Q: What does r2SCAN with HSE06 band edges give for C on N's site in YSi3N5 (P212121) (site 4a at 0.23 0.15 0.98, in the growth that favours it most)?
A: The formation energy with the Fermi level at midgap is 1.59 eV.

Q: What does HSE06 give for Ti3InN (Pm-3m) (+2% biaxial strain in the (001) plane, other dimensions held)?
A: The calculated band gap Eg is 0.0 eV.

Q: What does r2SCAN+rVV10 give for Ag₅GaBr₈ (I4̄m2)?
A: The average QTAIM atomic volume of Ag is 23.2 Å^3, the average QTAIM atomic volume of Ga is 12.8 Å^3 and the average QTAIM atomic volume of Br is 36.7 Å^3.

Task: estimate the r2SCAN+rVV10 result for RbSbS₆ (P2₁/c).
Answer: principal EFG component Vzz at the Rb site -1.91 ×10²¹ V/m², EFG asymmetry parameter η at the Rb site 0.49, size of the Rb NMR quadrupolar coupling CQ 6.18 MHz, Rb NQR frequency ν_NQR (highest line) 3.21 MHz, principal EFG component Vzz at the Sb site -26.9 ×10²¹ V/m² and EFG asymmetry parameter η at the Sb site 0.15

Task: estimate the r2SCAN+U shifted to the HSE06 gap result for Li₂UPuF₈ (I4̄).
Answer: n∞ 1.66, ε∞ 2.74, n(589 nm) 1.42, birefringence Δn at long wavelengths 0.176, birefringence at 589 nm 0.413 and direct absorption edge (α = 1 μm⁻¹) 1.62 eV

Task: estimate the r2SCAN result for Ag₃Mn(IO₃)₆ (P1̄).
Answer: Mn magnetic moment 3.30 μB

Task: estimate the r2SCAN+rVV10 result for KCd₃Cl₇·4H₂O (P2₁/m).
Answer: K 3p orbital occupancy per atom 6.0, centre of gravity of the occupied K 3p states with respect to the top of the valence band -10.98 eV, Cd 4d orbital occupancy per atom 10, centre of gravity of the occupied Cd 4d states with respect to the top of the valence band -6.41 eV, O 2p orbital occupancy per atom 5.0 and centre of gravity of the occupied O 2p states with respect to the top of the valence band -3.94 eV

Q: What does r2SCAN+rVV10 give for Ba₄AsO (Cm)?
A: The rigidity modulus is 6.9 GPa, the Young modulus is 17.6 GPa, the Poisson coefficient is 0.28, the calculated density is 3.97 g/cm^3, the bulk modulus −V(∂P/∂V) is 12.5 GPa and the universal anisotropy factor AU is 0.81.

Task: estimate the r2SCAN+U result for MgFe₃Cr₂V(PO₄)₆ (P1).
Answer: calculated band gap Eg 0.4 eV

Q: What does HSEsol give for Ti3RuRh2 (P4/mmm)?
A: The calculated band gap Eg is 0.0 eV.

Task: estimate the r2SCAN+rVV10 result for the 121Sb Mössbauer spectrum of KSbOSe (Cc).
Answer: Sb isomer shift relative to InSb -3.12 mm/s, Sb quadrupole coupling constant 13.83 mm/s, principal EFG component Vzz at the Sb site -31.5 ×10²¹ V/m² and EFG asymmetry parameter η at the Sb site 0.34

Q: What does r2SCAN give for TiRh₅ (Cmmm) (under uniaxial strain of -1% in the [001] direction) (remark: without LO-TO splitting)?
A: The highest Γ-point phonon frequency is 257 cm⁻¹.

Q: What does r2SCAN give for CuPSe₂ (Pnma)?
A: The E_form is -0.1 eV per atom.

Task: estimate the r2SCAN result for Sr₂Ag₃Sn₆ (P6̄2m).
Answer: wavelength of the reflectance dip 520 nm and dip reflectance 56 %

Q: What does r2SCAN give for Pd8GaSn2 (Immm)?
A: The principal EFG component Vzz at the Ga site is 4.90 ×10²¹ V/m², the EFG asymmetry parameter η at the Ga site is 0.87, the size of the Ga NMR quadrupolar coupling CQ is 20.3 MHz, the Ga NQR frequency ν_NQR (highest line) is 11.3 MHz, the principal EFG component Vzz at the Sn site is -5.93 ×10²¹ V/m² and the EFG asymmetry parameter η at the Sn site is 0.06.

Task: estimate the r2SCAN+rVV10 result for C6H8N2O3 (P-1).
Answer: avg. Bader charge (C) 0.80 e, avg. Bader charge (H) 0.17 e, avg. Bader charge (O) -1.17 e and avg. Bader charge (N) -1.30 e

Task: estimate the r2SCAN+rVV10 result for RaSe₂ (C2/c).
Answer: E_above_hull 14 meV/atom, cohesive energy (E_coh) 3.91 eV per atom, calculated density 5.99 g/cm^3 and formation energy with SOC -1.546 eV per atom

Task: estimate the r2SCAN result for a neutral missing Sr atom (VSr) in SrCuP₂O₇ (P2₁/c) (Sr-rich chemical potentials).
Answer: defect formation energy 11.2 eV

Q: What does r2SCAN give for NbPd₂ (I4/mmm) (remark: without LO-TO splitting)?
A: The highest Γ-point phonon frequency is 205 cm⁻¹.

Q: What does r2SCAN+rVV10 give for C6H2Cl3NO2 (P-1)?
A: The N 2p orbital occupancy per atom is 2.0, the centre of gravity of the occupied N 2p states with respect to the top of the valence band is -7.58 eV, the Cl 3p orbital occupancy per atom is 5.0 and the centre of gravity of the occupied Cl 3p states with respect to the top of the valence band is -2.82 eV.

Q: What does PBEsol give for Ba₂PdSe (R3̄m)?
A: The softest optical mode frequency at q = 0 (negative if unstable) is 65.63 cm⁻¹.

Task: estimate the r2SCAN+U result for Fe₅P₆TeO₂₄ (P1).
Answer: conduction-band effective mass 2.60 m_0

Q: What does r2SCAN+SOC give for electrons in pyrite-type ZnSe2 (Pa-3) (remark: The undoped crystal's own electrons and holes change the coefficient by 10 μV/K or more up to 10¹⁸ per cm³ at 900 K, and the second set's often at heavier doping and lower temperature too. Those values hang on the gap, and on giving electrons and holes the same relaxation time. r2SCAN usually makes a gap too narrow. HSE06 gives these bands a gap of 1.64 eV)?
A: The thermopower at 900 K for a doping level of 1e+18 cm⁻³ is -604 μV K⁻¹, the thermopower at 900 K for a doping level of 1e+19 cm⁻³ is -522 μV K⁻¹, the thermopower at 900 K for a doping level of 1e+20 cm⁻³ is -326 μV K⁻¹ and the thermopower at 900 K for a doping level of 1e+21 cm⁻³ is -144 μV K⁻¹.

Task: estimate the r2SCAN result for BaMg₉Ag₂ (I4₁/amd).
Answer: volume-specific absorption cross-section σ_abs/V of a small sphere in H₂O (400–700 nm) 14 μm²/μm³ and volume-specific absorption cross-section σ_abs/V of a small sphere in H₂O (700–1350 nm) 3.4 μm²/μm³